{"formula": "Cu11Mg4Sn4SbTe20", "sg": "I-42m", "xc": "r2SCAN+rVV10", "incompressibility [GPa]": 51}
{"formula": "Ni-Au-Zn compound NiAuZn6", "sg": "C2/m", "xc": "DFT (r2SCAN)", "PDOS(EF) of nickel 3d orbitals per eV per atom of Ni": 0.47, "PDOS(EF) of gold 5d orbitals per eV per atom of Au": 0.047, "PDOS(EF) of zinc 3d orbitals per eV per atom of Zn": 0.005}
{"formula": "AgCuCdSiTe4", "sg": "I-4", "xc": "r2SCAN+rVV10 shifted to the HSE06 gap", "refractive index perpendicular to the c axis at 589 nm": 3.63, "c-axis refractive index at 589 nm": 3.77}
{"formula": "Ge3Si6C", "sg": "R3m", "case": "(11-20) surface, 3.7 Å film", "xc": "DFT-PBEsol", "E_vac − E_VBM [eV]": 5.13}
{"formula": "La-Ag compound La4Ag3", "sg": "I4/mmm", "xc": "DFT (r2SCAN)", "volume-normalized absorption cross section of a small nanosphere in water (400–700 nm) [μm²/μm³]": 22, "volume-normalized absorption cross section of a small nanosphere in water (700–1350 nm) [μm²/μm³]": 5.2}
{"formula": "BaPt2Ge", "sg": "Pnma", "xc": "DFT (r2SCAN)", "mean Bader basin volume V_Bader of Ba [Å³]": 25.0, "mean Bader basin volume V_Bader of Pt [Å³]": 25.9, "mean Bader basin volume V_Bader of Ge [Å³]": 14.9}
{"formula": "Sc6SiSe5", "sg": "C2/m", "xc": "DFT (r2SCAN)", "elongation of the crystal's equilibrium form": 1, "equilibrium crystal shape (ECS) flatness": 1.004, "percentage of total facet area from the dominant form in the equilibrium morphology [%]": 66, "average surface energy γ_avg of the Wulff particle [J/m2]": 0.63, "formation energy of a 5-nanometer particle [eV/atom]": -1.584, "equilibrium morphology sphericity": 0.81}
{"formula": "YCr2SiC", "sg": "Cmcm", "xc": "DFT (r2SCAN)", "density of electronic states at εF [per eV per atom]": 0.41}
{"formula": "Ba-Sn-Bi compound Ba2Sn2Bi", "sg": "Cmmm", "xc": "r2SCAN+rVV10", "450 nm reflectance [%]": 47, "550 nm reflectance [%]": 44, "633 nm reflectance [%]": 45, "650 nm reflectance [%]": 45}
{"formula": "GdGaO3", "sg": "C2/m", "xc": "DFT-PBEsol", "mean Ga–neighbor distance (4 nearest neighbors) [Å]": 1.949, "mean Gd–neighbor distance (4 nearest neighbors) [Å]": 2.261}
{"formula": "SiGe", "sg": "Fmmm", "case": "(001) surface, 14.6 Å film, hydrogen-capped", "xc": "HSEsol", "calculated lowest direct band-gap energy E_dir [eV]": 1.105}
{"formula": "TiSnO4", "sg": "Cmmm", "xc": "r2SCAN + spin-orbit coupling", "energy separation of the spin-split valence bands [meV]": 0.00, "coefficient α of the SOC-induced valence-band spin splitting [eV Å]": 0.00, "conduction band spin-splitting energy [meV]": 0.00, "spin-splitting parameter α of the conduction band [eV Å]": 0.00}
{"formula": "In2WO6 (indium tungsten oxide)", "sg": "P212121", "xc": "DFT (r2SCAN)", "electron density-of-states effective mass [m_e]": 3.8, "conduction band effective density of states Nc at 300 K [cm^-3]": 1.8e+20, "gap to the next-higher conduction band [eV]": 0.00, "hole effective mass mp* [m_e]": 5.9, "density of states effective mass of holes [m_e]": 7.7, "Nv at 300 K [cm^-3]": 5.4e+20}
{"formula": "Eu2GeMoO8", "sg": "I-4", "xc": "DFT (r2SCAN)", "Nv at 300 K [cm^-3]": 5.1e+20, "E(VB) − E(VB−1) in the spin channel of the valence-band maximum [eV]": 0.00, "energy spacing ΔE between the α- and β-spin valence-band tops [eV]": 0.28}
{"formula": "Ba-Sn compound Ba3Sn2", "sg": "P43212", "xc": "DFT (r2SCAN)", "enthalpy of formation [eV/atom]": -0.80}
{"formula": "Pt-Cu-Zn compound PtCu5Zn6", "sg": "Cmmm", "xc": "DFT (r2SCAN)", "mean Bader basin volume V_Bader of Pt [Å³]": 19.3, "mean Bader basin volume V_Bader of Cu [Å³]": 12.6, "mean Bader basin volume V_Bader of Zn [Å³]": 11.9}